[r2SCAN+U] SnV6O12 (P-1, no. 2): mean atomic volume = 10.2 Å^3/atom